Calculated properties

When Ca3CoO6 (C2/m) is calculated with r²SCAN+rVV10 (remark: another spin order may be lower), the net moment is 3.0 μB/formula unit.
We ran DFT (r2SCAN) on Ba3AgCdS3F3 (C222) and found that its total magnetic moment per formula unit is 0.00 μB.
When intermetallic WMn4Fe (Cmmm, #65) is calculated with DFT (r2SCAN), the net moment per formula unit is 2.59 μB.
When Ca2Ni21B6 (Fm-3m) is calculated with DFT (r2SCAN) (remark: the magnetic order is undecided), the magnetic moment is 0.00 μB per formula unit.
We ran HSE06+D3 on tetragonal bismuth oxybromide (P4/nmm, #129) and found that its net magnetic moment is 0.00 μB/formula unit.
When CuGaCl4 (copper gallium chloride) (P-42c, #112) is calculated with DFT (r2SCAN), the net magnetic moment is 0.00 μB/formula unit.
When yttrium carbodiimide (Y2(CN2)3) (C2/m, #12) is calculated with rev-vdW-DF2, the magnetic moment is 0.00 μB per formula unit.
We ran DFT (r2SCAN) on Cs2MnRhH6 (cesium manganese rhodium hydride) (C2/m, #12) and found that its total spin moment is 4.0 μB/formula unit.
When cryolite (sodium hexafluoroaluminate) is calculated with r²SCAN+rVV10, the total magnetic moment is 0.00 μB/formula unit.
When TiMoSi4 (titanium molybdenum silicide) (F222, #22) is calculated with DFT (r2SCAN), the total spin moment is 0.00 μB per formula unit.
When Ca2GaGeN (P21/m, #11) is calculated with DFT (r2SCAN), the total spin moment is 0.00 μB per formula unit.
We ran r²SCAN+U on AlV2O4 (Pmma) (remark: the magnetic order is undecided) and found that its total magnetic moment is 0.00 μB/formula unit.
When Mn2TlAsS (I4mm, #107) is calculated with DFT (r2SCAN), the M_tot per f.u. is 0.00 μ_B.
We ran r²SCAN+rVV10 on CeAmPo6 (Amm2, #38) and found that its total magnetic moment is 6.94 μB per formula unit.
When CaScTe2 (R-3m) is calculated with DFT (r2SCAN), the M_tot is 0.00 μB per formula unit.
We ran HSE06+D3 on Nd2S3 (Pnma) (remark: 4f moments left out) and found that its net magnetic moment is 0.00 μB per formula unit.
We ran hybrid DFT (HSE06) on intermetallic Zr2Co2FeNi (C2/m, #12) (remark: another spin order may be lower) and found that its magnetic moment is 4.90 μB per formula unit.
We ran DFT (r2SCAN) on Ta3V2Si3B (P63/mcm) and found that its total spin moment per formula unit is 0.00 μB.
When intermetallic Ca2CoPt3 (R-3m, #166) is calculated with hybrid DFT (HSE06) (remark: not the ground state), the net moment per formula unit is 1.91 μB.
We ran MVS on full-Heusler Co2FeAl and found that its magnetic moment is 5.41 μB/formula unit.
When cesium tantalate (CsTaO3) (P4/nmm, #129) is calculated with DFT (r2SCAN), the total spin moment per formula unit is 0.00 μB.
When intermetallic NbCrIr6 (P-6m2, #187) is calculated with DFT (r2SCAN), the magnetic moment per formula unit is 0.00 μB.
When B20 manganese monosilicide is calculated with LAK, the total spin moment is 2.07 μB/formula unit.
We ran r²SCAN+U on LaMo2O6 (lanthanum molybdenum oxide) (Pc, #7) and found that its magnetic moment is 0.00 μB/formula unit.